| Crystal | Symmetry | Functional | Result |
|---|---|---|---|
| W2Cr3Ge | R-3m, #166 | r²SCAN | principal component of the electric field gradient at the germanium site -10.8 ×10²¹ V/m²; Ge-site field-gradient asymmetry parameter 0.04; magnitude of e²qQ/h at the Ge site 51.4 MHz; highest-frequency Ge NQR line 8.57 MHz |
| Ca2Ir2Sn2B | C2/m, #12 | r²SCAN | principal component of the electric field gradient at the boron site -2.69 ×10²¹ V/m²; B-site field-gradient asymmetry parameter 0.20; magnitude of e²qQ/h at the B site 2.64 MHz; highest-frequency B NQR line 1.33 MHz |
| Sc2Fe2GeSiC | Cm, #8 | r²SCAN | principal component of the electric field gradient at the germanium site 4.23 ×10²¹ V/m²; Ge-site field-gradient asymmetry parameter 0.22; magnitude of e²qQ/h at the Ge site 20.1 MHz; highest-frequency Ge NQR line 3.33 MHz; principal component of the electric field gradient at the silicon site 2.33 ×10²¹ V/m²; Si-site field-gradient asymmetry parameter 0.12 |
| PdPtGe2 | Pmn2_1, #31 | r²SCAN | principal component of the electric field gradient at the palladium site 2.42 ×10²¹ V/m²; Pd-site field-gradient asymmetry parameter 0.71; magnitude of e²qQ/h at the Pd site 38.7 MHz; highest-frequency Pd NQR line 10.7 MHz |
| La2Ni3AuSn4 | P-4m2 | r²SCAN | principal component of the electric field gradient at the lanthanum site 3.29 ×10²¹ V/m²; La-site field-gradient asymmetry parameter 0.29; magnitude of e²qQ/h at the La site 16.4 MHz; highest-frequency La NQR line 3.48 MHz |
| Y2Cu3GaAl4 | P-4m2, #115 | r²SCAN | principal component of the electric field gradient at the yttrium site 4.30 ×10²¹ V/m²; Y-site field-gradient asymmetry parameter 0.48; principal component of the electric field gradient at the gallium site -4.45 ×10²¹ V/m²; Ga-site field-gradient asymmetry parameter 0.00; magnitude of e²qQ/h at the Ga site 18.4 MHz; highest-frequency Ga NQR line 9.20 MHz |
| ScIn2NpO8 | Cmmm, #65 | r²SCAN | principal component of the electric field gradient at the scandium site -7.50 ×10²¹ V/m²; Sc-site field-gradient asymmetry parameter 0.55; magnitude of e²qQ/h at the Sc site 39.9 MHz; highest-frequency Sc NQR line 8.28 MHz; principal component of the electric field gradient at the indium site 11.7 ×10²¹ V/m²; In-site field-gradient asymmetry parameter 0.53 |
| MgHf2CoIr2Al2 | P-4m2, #115 | r²SCAN | principal component of the electric field gradient at the cobalt site 0.49 ×10²¹ V/m²; Co-site field-gradient asymmetry parameter 0.00; magnitude of e²qQ/h at the Co site 5.02 MHz; highest-frequency Co NQR line 1.08 MHz |
| Rb2SnGe3O9 | P6_3/m, #176 | r²SCAN | principal component of the electric field gradient at the rubidium site 7.46 ×10²¹ V/m²; Rb-site field-gradient asymmetry parameter 0.00; magnitude of e²qQ/h at the Rb site 24.1 MHz; highest-frequency Rb NQR line 12.0 MHz; principal component of the electric field gradient at the tin site -1.99 ×10²¹ V/m²; Sn-site field-gradient asymmetry parameter 0.00 |
| CrPd12Au3 | P4/mmm, #123 | r²SCAN | principal component of the electric field gradient at the chromium site 1.78 ×10²¹ V/m²; Cr-site field-gradient asymmetry parameter 0.00; magnitude of e²qQ/h at the Cr site 6.45 MHz; highest-frequency Cr NQR line 3.22 MHz |
| Ba2ZrTiO6 | Fm-3m, #225 | r²SCAN | principal component of the electric field gradient at the barium site 0.00 ×10²¹ V/m²; principal component of the electric field gradient at the zirconium site 0.00 ×10²¹ V/m²; principal component of the electric field gradient at the titanium site 0.00 ×10²¹ V/m²; principal component of the electric field gradient at the oxygen site 0.99 ×10²¹ V/m²; O-site field-gradient asymmetry parameter 0.00; magnitude of e²qQ/h at the O site 0.612 MHz |
| Sc3GaAl | Cmcm, #63 | r²SCAN | principal component of the electric field gradient at the gallium site -1.52 ×10²¹ V/m²; Ga-site field-gradient asymmetry parameter 0.13; magnitude of e²qQ/h at the Ga site 6.27 MHz; highest-frequency Ga NQR line 3.14 MHz; principal component of the electric field gradient at the aluminum site -0.48 ×10²¹ V/m²; Al-site field-gradient asymmetry parameter 0.09 |
| Sc7Co2Te2 | Imm2, #44 | r²SCAN | principal component of the electric field gradient at the cobalt site 6.80 ×10²¹ V/m²; Co-site field-gradient asymmetry parameter 0.41; magnitude of e²qQ/h at the Co site 69.0 MHz; highest-frequency Co NQR line 14.5 MHz |
| Ni2PtSe4 | Fd-3m, #227 | r²SCAN | principal component of the electric field gradient at the nickel site -1.28 ×10²¹ V/m²; Ni-site field-gradient asymmetry parameter 0.00; magnitude of e²qQ/h at the Ni site 5.02 MHz; highest-frequency Ni NQR line 2.51 MHz; principal component of the electric field gradient at the platinum site 0.00 ×10²¹ V/m²; principal component of the electric field gradient at the selenium site 9.10 ×10²¹ V/m² |
| Cs6Ag2Br3Cl | C2/m, #12 | r2SCAN+rVV10 | principal component of the electric field gradient at the silver site 0.38 ×10²¹ V/m²; Ag-site field-gradient asymmetry parameter 0.82; principal component of the electric field gradient at the chlorine site -0.32 ×10²¹ V/m²; Cl-site field-gradient asymmetry parameter 0.01; magnitude of e²qQ/h at the Cl site 0.622 MHz; highest-frequency Cl NQR line 0.311 MHz |
| Rb3CuMn2Cl9 | C2/m, #12 | r2SCAN+U | principal component of the electric field gradient at the copper site -13.8 ×10²¹ V/m²; Cu-site field-gradient asymmetry parameter 0.01; magnitude of e²qQ/h at the Cu site 73.4 MHz; highest-frequency Cu NQR line 36.7 MHz; principal component of the electric field gradient at the manganese site -1.93 ×10²¹ V/m²; Mn-site field-gradient asymmetry parameter 0.11 |
| TaNiSe2 | P2_1/c, #14 | r2SCAN+rVV10 | principal component of the electric field gradient at the nickel site 2.73 ×10²¹ V/m²; Ni-site field-gradient asymmetry parameter 0.80; magnitude of e²qQ/h at the Ni site 10.7 MHz; highest-frequency Ni NQR line 5.89 MHz; principal component of the electric field gradient at the tantalum site 22.0 ×10²¹ V/m²; Ta-site field-gradient asymmetry parameter 0.43 |
| CaNiCuZn | R3m, #160 | r²SCAN | principal component of the electric field gradient at the calcium site -3.57 ×10²¹ V/m²; Ca-site field-gradient asymmetry parameter 0.00; magnitude of e²qQ/h at the Ca site 3.52 MHz; highest-frequency Ca NQR line 0.755 MHz; principal component of the electric field gradient at the nickel site 3.12 ×10²¹ V/m²; Ni-site field-gradient asymmetry parameter 0.00 |
| garnet Li3Nd3W2O12 | - | r²SCAN | principal component of the electric field gradient at the lithium site 0.035 ×10²¹ V/m²; Li-site field-gradient asymmetry parameter 0.00; magnitude of e²qQ/h at the Li site 0.033 MHz; highest-frequency Li NQR line 0.017 MHz; principal component of the electric field gradient at the tungsten site -16.1 ×10²¹ V/m²; W-site field-gradient asymmetry parameter 0.00 |
| Ca2ThPuN4 | P2/m, #10 | r²SCAN | principal component of the electric field gradient at the thorium site 34.3 ×10²¹ V/m²; Th-site field-gradient asymmetry parameter 0.10; magnitude of e²qQ/h at the Th site 2581 MHz; highest-frequency Th NQR line 773 MHz |
| ScPd3Sn | Cmcm, #63 | r²SCAN | principal component of the electric field gradient at the scandium site -0.14 ×10²¹ V/m²; Sc-site field-gradient asymmetry parameter 0.36; magnitude of e²qQ/h at the Sc site 0.723 MHz; highest-frequency Sc NQR line 0.153 MHz; principal component of the electric field gradient at the tin site 2.31 ×10²¹ V/m²; Sn-site field-gradient asymmetry parameter 0.59 |
| CsHBrF | Pm, #6 | r2SCAN+rVV10 | principal component of the electric field gradient at the cesium site -1.92 ×10²¹ V/m²; Cs-site field-gradient asymmetry parameter 0.70; magnitude of e²qQ/h at the Cs site 0.159 MHz; highest-frequency Cs NQR line 0.032 MHz; principal component of the electric field gradient at the hydrogen site 2.62 ×10²¹ V/m²; H-site field-gradient asymmetry parameter 0.01 |
| Sr2SnO4 | Pbam | r²SCAN | principal component of the electric field gradient at the strontium site -9.08 ×10²¹ V/m²; Sr-site field-gradient asymmetry parameter 0.03; magnitude of e²qQ/h at the Sr site 67.0 MHz; highest-frequency Sr NQR line 11.2 MHz; principal component of the electric field gradient at the tin site -15.9 ×10²¹ V/m²; Sn-site field-gradient asymmetry parameter 0.68 |
| La8Ge5Si | I-4 | r²SCAN | principal component of the electric field gradient at the silicon site 1.74 ×10²¹ V/m²; Si-site field-gradient asymmetry parameter 0.00 |
| Ba3Pd3Zn | Cmcm | r²SCAN | principal component of the electric field gradient at the zinc site 8.30 ×10²¹ V/m²; Zn-site field-gradient asymmetry parameter 0.77; magnitude of e²qQ/h at the Zn site 24.5 MHz; highest-frequency Zn NQR line 6.72 MHz |
| Co2PdTe4 | Fd-3m, #227 | r²SCAN | principal component of the electric field gradient at the cobalt site -0.96 ×10²¹ V/m²; Co-site field-gradient asymmetry parameter 0.00; magnitude of e²qQ/h at the Co site 9.75 MHz; highest-frequency Co NQR line 2.09 MHz; principal component of the electric field gradient at the palladium site 0.00 ×10²¹ V/m²; principal component of the electric field gradient at the tellurium site 5.80 ×10²¹ V/m² |
| W2MoTe2S4 | P-6m2, #187 | r2SCAN+rVV10 | principal component of the electric field gradient at the tungsten site -19.5 ×10²¹ V/m²; W-site field-gradient asymmetry parameter 0.00; principal component of the electric field gradient at the molybdenum site -0.75 ×10²¹ V/m²; Mo-site field-gradient asymmetry parameter 0.00; magnitude of e²qQ/h at the Mo site 0.401 MHz; highest-frequency Mo NQR line 0.120 MHz |
| La11Pd4Zn9 | Cmmm | r²SCAN | principal component of the electric field gradient at the palladium site 12.0 ×10²¹ V/m²; Pd-site field-gradient asymmetry parameter 0.21; magnitude of e²qQ/h at the Pd site 191 MHz; highest-frequency Pd NQR line 56.7 MHz |
| CsUCl4 | C2/c, #15 | r2SCAN+U | principal component of the electric field gradient at the cesium site 4.35 ×10²¹ V/m²; Cs-site field-gradient asymmetry parameter 0.01; magnitude of e²qQ/h at the Cs site 0.361 MHz; highest-frequency Cs NQR line 0.077 MHz |
| Na2MoO2F4·H2O | P2_12_12_1, #19 | r2SCAN+rVV10 | principal component of the electric field gradient at the molybdenum site 11.7 ×10²¹ V/m²; Mo-site field-gradient asymmetry parameter 0.83; magnitude of e²qQ/h at the Mo site 6.20 MHz; highest-frequency Mo NQR line 1.69 MHz |
| K2MnBr2F2 | I4/mmm, #139 | r2SCAN+U | principal component of the electric field gradient at the fluorine site 6.86 ×10²¹ V/m²; F-site field-gradient asymmetry parameter 0.24 |
| BaYbCdP2 | Cmc2_1, #36 | r2SCAN+rVV10 | principal component of the electric field gradient at the barium site -5.17 ×10²¹ V/m²; Ba-site field-gradient asymmetry parameter 0.55; magnitude of e²qQ/h at the Ba site 29.5 MHz; highest-frequency Ba NQR line 15.5 MHz; principal component of the electric field gradient at the cadmium site 7.15 ×10²¹ V/m²; Cd-site field-gradient asymmetry parameter 0.65 |